{"formula": "Sr2YSbO6", "sg": "R-3", "case": "(11-20) surface, 5.9 Å film", "xc": "HLE16", "surface electron affinity [eV]": 3.52}
{"formula": "Cl5Mn2Rb", "sg": "Cmcm", "xc": "r2SCAN+U+rVV10", "mean spins with what they induce (Mn) [μB]": 5}
{"formula": "Al3CdN", "sg": "Pm-3m", "case": "at the lattice parameters of CdSc3N", "xc": "MACE-MPA-0 (machine-learned potential)", "lowest optical phonon at the zone centre (negative if imaginary) [cm⁻¹]": -270.1}
{"formula": "amorphous SnO2", "case": "Ti on Sn's site, mean over sites", "xc": "hybrid DFT (HSE06)", "remark": "this method failed its lab check; a learned potential made the glass", "transition level above valence band (+1/0) [eV]": 0.93, "transition level below conduction band (+1/0) [eV]": 1.37}
{"formula": "Ag2Se8U3", "sg": "P-1", "xc": "r2SCAN+rVV10", "computed least direct gap [eV]": 0.07, "computed band gap with spin-orbit coupling [eV]": 0.00}
{"formula": "crystalline Ti3TaN4 on amorphous Al2O3 with 4.5 O/nm² between them", "xc": "DFT (r2SCAN)", "remark": "a learned potential made the glass", "work function of the parted electrode [eV]": 5.989}
{"formula": "CaCuP4O12", "sg": "C2/c", "xc": "DFT (r2SCAN)", "mean on site force constant (Ca) [N/m]": 147, "mean on site force constant (Cu) [N/m]": 163, "mean on site force constant (P) [N/m]": 1026, "mean on site force constant (O) [N/m]": 388}
{"formula": "Ag2BaSrZn2", "sg": "P-3m1", "xc": "DFT (r2SCAN)", "mean Bader basin volume (Ba) [Å³]": 30.0, "mean Bader basin volume (Sr) [Å³]": 20.6, "mean Bader basin volume (Ag) [Å³]": 31.6, "mean Bader basin volume (Zn) [Å³]": 25.3}
{"formula": "hexagonal TaSi2(10-10)/tetragonal AlInP2(112) [zincblende (110)] interface", "xc": "r2SCAN+rVV10", "remark": "this method failed a lab check: work of separation", "work of separation [J/m²]": 1.83}
{"formula": "Ba2Cu3O6Sc", "sg": "P4/mmm", "xc": "r2SCAN+U", "largest spin moment within a sphere [μB]": 0.58}
{"formula": "La5Rh2Ge5", "sg": "C2/m", "xc": "DFT (r2SCAN)", "electrons per atom (filled shells, La 5d)": 2.0, "band centre from the Fermi level (filled shells, La 5d) [eV]": -2.18, "electrons per atom (filled shells, La 4f)": 0.2, "band centre from the Fermi level (filled shells, La 4f) [eV]": -1.34, "electrons per atom (filled shells, Rh 4d)": 8.3, "band centre from the Fermi level (filled shells, Rh 4d) [eV]": -2.43}
{"formula": "Hf6PtSb2", "sg": "P-62m", "xc": "DFT (r2SCAN)", "width of hyperbolic range [eV]": 0.00, "mean interband ε2 from 800 to 2500 nm": 29}
{"formula": "Cs5Te3", "sg": "I4/m", "xc": "DFT (r2SCAN)", "electronic permittivity by r2SCAN": 4.06}
{"formula": "NiO (nickel oxide)", "sg": "Fm-3m", "xc": "DFT (PBEsol)", "energy of formation [eV/atom]": -0.65, "experimental value": "formation enthalpy = -244.35 kJ/mol (298 K)"}
{"formula": "AlCo2ScZr", "sg": "Imm2", "xc": "DFT (r2SCAN)", "elastic constant (C11) [GPa]": 191, "elastic constant (C12) [GPa]": 82.6, "elastic constant (C13) [GPa]": 101, "elastic constant (C22) [GPa]": 260, "elastic constant (C23) [GPa]": 76.1, "elastic constant (C33) [GPa]": 190}
{"formula": "CrPS4 (chromium thiophosphate)", "sg": "C2/m", "xc": "hybrid DFT (HSE06)", "computed least direct gap [eV]": 0.71, "experimental value": "CrPS4 (C2): optical gap = 2.0 eV (few-layer flake, direct-type Tauc plot, charge-transfer edge, differential reflectance Tauc plot)"}
{"formula": "F7Fr2RbSi", "sg": "Cmmm", "xc": "DFT (r2SCAN)", "nearest neighbours (Si–F) [Å]": 1.69, "nearest neighbours (Fr–F) [Å]": 2.97, "nearest neighbours (Rb–F) [Å]": 2.99}
{"formula": "Cs2TcClF5", "sg": "I4mm", "xc": "r2SCAN shifted to the HSE06 gap", "onset of direct absorption at 1 per μm [eV]": 4.30, "computed onset above band gap [eV]": 0.08, "onset of direct absorption at 10 per μm [eV]": 5.80, "direct absorption at 589 nm [per μm]": 0.00, "efficiency of an ideal solar cell 0.5 μm thick by direct absorption [%]": 0.0}
{"formula": "CdLi2S4Si", "sg": "Pmn2_1", "case": "electron carriers", "xc": "r2SCAN with spin–orbit coupling", "highest power factor over relaxation time (with a coefficient of at least 100 microvolt per K, 300 K) [×10¹⁰ W/(m K² s)]": 2.5, "highest power factor over relaxation time (with a coefficient of at least 100 microvolt per K, 600 K) [×10¹⁰ W/(m K² s)]": 7.2, "highest power factor over relaxation time (with a coefficient of at least 100 microvolt per K, 900 K) [×10¹⁰ W/(m K² s)]": 34}
{"formula": "As2BRb3", "sg": "C2/c", "case": "(001)-oriented surface, terminated by Rb over As", "xc": "r2SCAN+rVV10", "outer atoms move out from slab middle (Rb) [Å]": -0.15}
{"formula": "Co2Fe3MnPt4", "sg": "Pmm2", "xc": "DFT (PBEsol)", "remark": "doubtful", "density of states within about 0.2 eV of the Fermi level [states/eV per atom]": 1.058, "spin polarisation near the Fermi level [%]": -44.23, "largest spin moment on one atom [μB]": 2.882}
{"formula": "La3N5W", "sg": "I4/mcm", "xc": "r2SCAN with spin–orbit coupling", "remark": "The undoped crystal's own electrons and holes change the coefficient by 10 μV/K or more up to 10¹⁸ per cm³ at 900 K, and the second set's often at heavier doping and lower temperature too. Those values hang on the gap, and on giving electrons and holes the same relaxation time. r2SCAN usually makes a gap too narrow. HSE06 gives these bands a gap of 1.57 eV", "undoped Seebeck coefficient (600 K) [μV/K]": 211, "undoped Seebeck coefficient (900 K) [μV/K]": 190}
{"formula": "Pt4S5Te3", "sg": "Pm", "case": "neutral S vacancy (site 5 of 5), 24-atom cell", "xc": "rev-vdW-DF2", "density of states within about 0.4 eV of the Fermi level [states/eV per atom]": 0.305}
{"formula": "hexagonal NiSb(0001)/orthorhombic Y3GaO6(110) interface", "xc": "r2SCAN+rVV10", "remark": "this method failed a lab check: work of separation", "work of separation [J/m²]": 1.34}
{"formula": "NbTa2W3", "sg": "Amm2", "xc": "hybrid DFT (HSE06)", "computed band gap [eV]": 0.00}
{"formula": "CaFeAl11", "sg": "C2/m", "xc": "DFT (r2SCAN)", "elastic constant (C44) [GPa]": 48.3, "elastic constant (C55) [GPa]": 46.0, "elastic constant (C66) [GPa]": 47.8, "elastic constant (C15) [GPa]": 0.4, "elastic constant (C25) [GPa]": -6.5, "elastic constant (C35) [GPa]": 2.9}
{"formula": "BaSi2O5 (barium disilicate)", "sg": "C2/c", "xc": "DFT (r2SCAN)", "density [g/cm³]": 3.72, "energy above competing phases [meV/atom]": -3, "cohesive energy [eV/atom]": 6.37, "experimental value": "BaSi2O5 (phase not stated): density = 3.7 g/cm³ (orthorhombic)"}
{"formula": "monoclinic cobalt monogermanide", "sg": "C2/m", "case": "T = 600 K", "xc": "DFT (r2SCAN)", "remark": "metallic, and in good metals electrons carry most of the heat; by r2SCAN, their part is 49 W/(m K) at 300 K; the lattice part leaves out scattering by electrons, so may be too high", "lattice thermal conductivity (a) [W/(m K)]": 1.9, "lattice thermal conductivity (b) [W/(m K)]": 2.9, "lattice thermal conductivity (c) [W/(m K)]": 2.6}
{"formula": "Ag2AuY3", "sg": "P4/mmm", "xc": "DFT (r2SCAN)", "states at the Fermi level per eV per atom of its element (Y 4d)": 0.71, "states at the Fermi level per eV per atom of its element (Ag 4d)": 0.053, "states at the Fermi level per eV per atom of its element (Au 5d)": 0.073}
{"formula": "Sr5Mg4Zn", "sg": "P4/mmm", "xc": "DFT (r2SCAN)", "states at the Fermi level [per eV per atom]": 0.82}
{"formula": "CrF6Li3", "sg": "R3", "xc": "r2SCAN+U", "remark": "the magnetic order is undecided", "largest atomic moment [μB]": 2.41, "magnetisation [T]": 0.36, "lead of parallel spins over the best other order [meV per magnetic atom]": 0.0}
{"formula": "Sn3SeTe2", "sg": "I4/mmm", "case": "at 1 GPa", "xc": "AM05", "computed band gap [eV]": 0.00}